compound	space group	method	remark	result
hexagonal Cd3AlB8	P6/mmm	PBEsol	-	unit-cell volume (12 atoms) 123.3 Å³
triclinic SrP4O11	P1	r²SCAN	-	cell volume 241.8 Å³; number of formula units Z 1
Y2Ni2Ge3	Cmcm	r²SCAN	-	cell volume V 488.9 Å³; number of formula units Z 4
orthorhombic Ru2NiAl3	Cmmm	SevenNet-l3i5 (machine-learned potential)	-	volume of the unit cell (Z = 2) 158.5 Å³
tetragonal CaRhIrSi2	I-4m2	r²SCAN	-	volume of the unit cell 166.3 Å³; number of formula units Z 2
orthorhombic Re7MnB16	Pmma	r²SCAN	-	unit cell volume 428.2 Å³; number of atoms in the cell 48; volume per atom 8.920 Å³
rhombohedral AlNb2Mo3Co7	R3m	PBE	doubtful	unit cell volume (hexagonal axes) 507.2 Å³; number of formula units Z 3
orthorhombic TiWGe2Si2	F222	PBEsol	-	volume of the unit cell (Z = 4) 345.1 Å³
tetragonal lead iron tantalate	P4/mmm	PBE	-	cell volume V 131.8 Å³; number of formula units Z 1
TaCoGe	P63mc	HSE06	-	volume of the conventional unit cell 85.18 Å³; number of atoms in the cell 6; volume per atom 14.20 Å³
orthorhombic CuSiP2	Ima2	SG4	-	unit-cell volume (Z = 8) 554.8 Å³; volume per atom 17.34 Å³
orthorhombic Ti3HfC4	Cmmm	GFN1-xTB (tight binding)	-	unit cell volume (16 atoms) 165.4 Å³
orthorhombic CaCu2O3	Pmmn	BEEF-vdW	-	cell volume (12 atoms) 156.2 Å³
In3GaTe4	P3m1	PBE+D3(BJ)	-	cell volume (8 atoms) 271.8 Å³; volume per atom 33.98 Å³
monoclinic Ge4S2SeTe	Cm	LDA	-	volume of the conventional unit cell 343.8 Å³; number of atoms in the cell 16
orthorhombic scandium(III) selenide	Immm	PBEsol	-	unit cell volume (10 atoms) 234.8 Å³